Computed values

r2SCAN meta-GGA gives Pd8PtAl2 (C2/m) an interband ε2 (3 eV) of 10 and an interband ε2 (5 eV) of 4.9.

r2SCAN meta-GGA gives Mg2ZrIr3 intermetallic (Cmmm, orthorhombic) an interband ε2 (3 eV) of 12 and an interband ε2 (5 eV) of 11.

r2SCAN meta-GGA predicts that La2Ni4Ga3Al intermetallic (P-4m2, tetragonal) has an interband ε2 (3 eV) of 9.7 and an interband ε2 (5 eV) of 7.1.

r2SCAN meta-GGA predicts that NiZnGa intermetallic (Pmmm, orthorhombic) has an interband ε2 (0.5 eV) of 26, an interband ε2 (0.75 eV) of 17, an interband ε2 (1 eV) of 17, an interband ε2 (1.25 eV) of 11, an interband ε2 (1.5 eV) of 9.6 and an interband ε2 (2 eV) of 8.1.

r2SCAN meta-GGA predicts that ScZr2Ni9 intermetallic (P4/mmm, tetragonal) has an interband ε2 (0.5 eV) of 4.0, an interband ε2 (0.75 eV) of 3.9, an interband ε2 (1 eV) of 11, an interband ε2 (1.25 eV) of 19, an interband ε2 (1.5 eV) of 43 and an interband ε2 (2 eV) of 46.

r2SCAN meta-GGA predicts that CaAgAu intermetallic (C2/m, monoclinic) has an interband ε2 (0.5 eV) of 54, an interband ε2 (0.75 eV) of 31, an interband ε2 (1 eV) of 17, an interband ε2 (1.25 eV) of 14, an interband ε2 (1.5 eV) of 14 and an interband ε2 (2 eV) of 15.

r2SCAN meta-GGA predicts that Mg6PtAg intermetallic (R-3m, rhombohedral) has an interband ε2 (3 eV) of 7.1 and an interband ε2 (5 eV) of 2.8.

r2SCAN meta-GGA gives the yttrium magnesium silicide Y2MgSi2 (P4/mbm, tetragonal) an interband ε2 (3 eV) of 13 and an interband ε2 (5 eV) of 9.0.